* SrPbSiGeO6 in Pmmm: MACE-MPA-0 (machine-learned potential) unit cell volume (Z = 1) 110.7 Å³
* Sc₃AlN₄ in Pmmn: r2SCAN meta-GGA unit-cell volume 170.1 Å³, number of formula units Z 2
* alpha-tungsten(VI) oxide in P4/nmm: WC cell volume V 111.3 Å³, number of atoms in the cell 8, volume per atom 13.92 Å³
* MnICl in C2/m: r2SCAN+U volume of the conventional unit cell (Z = 4) 363.0 Å³, volume per atom 30.25 Å³
* Ba₃Cu₂O₅ in P4/mmm: r2SCAN meta-GGA unit cell volume 163.7 Å³, number of atoms in the cell 10
* antifluorite Na2Se in Fm-3m: r2SCAN meta-GGA unit cell volume 313.2 Å³, number of atoms in the cell 12
* tetragonal hafnia: optB88-vdW unit cell volume (6 atoms) 67.71 Å³
* ThTi₂O₆ (thorium titanate) in C2/c: r2SCAN meta-GGA unit cell volume (36 atoms) 438.1 Å³, volume per atom 12.17 Å³
* MgV₂Se₄ in Fd-3m: r2SCAN meta-GGA cell volume 1246 Å³, number of formula units Z 8
* KO3At in R3c: DFT-LDA (remark: doubtful) conventional cell volume (hexagonal axes, Z = 6) 470.0 Å³, volume per atom 15.67 Å³
* SnGeSb4S8 in P1: GGA-PBE unit cell volume (14 atoms) 410.5 Å³
* PbAlIO₆ in P312: r2SCAN+rVV10 cell volume 119.7 Å³, number of formula units Z 1
* NaLi₇Zn₄Ge₄Se₈S₈ in P1: r2SCAN+rVV10 unit cell volume 698.2 Å³, number of formula units Z 1, volume per atom 21.82 Å³
* LaNi₃Sn₂ in P6/mmm: PET-OMat-S (machine-learned potential) cell volume V (6 atoms) 112.2 Å³
* NaBiSeTe in R3m: r2SCAN+D3(BJ) cell volume V (hexagonal axes) 348.5 Å³, number of formula units Z 3, volume per atom 29.04 Å³
* B3P2As in Pmm2: PET-OMat-S (machine-learned potential) unit cell volume (12 atoms) 149.6 Å³
* ScInF₆ in R-3: GGA-PBEsol conventional cell volume (hexagonal axes, 24 atoms) 388.5 Å³, volume per atom 16.19 Å³
* CaYThSb₃ in Imm2: r2SCAN meta-GGA cell volume 383.3 Å³, number of formula units Z 2
* InGa₂AlSb₄ in P3m1: GGA-PBEsol cell volume 241.4 Å³, number of formula units Z 1
* SnAs₂O₇ in C2/c: r2SCAN+rVV10 volume of the unit cell 579.2 Å³, number of atoms in the cell 40
* Cu₃AgIn₂ in P1: r2SCAN meta-GGA unit-cell volume (Z = 1) 96.24 Å³, volume per atom 16.04 Å³
* Ta₂Pd₄Cu₃ in C2/m: GGA-PBEsol unit-cell volume 252.4 Å³, number of atoms in the cell 18
* TiFeIrGa in F-43m: GGA-PBEsol unit cell volume 208.3 Å³, number of atoms in the cell 16
* MoCl₂ (molybdenum(II) chloride) in P-1: r2SCAN+U+rVV10 cell volume V 76.80 Å³, number of formula units Z 1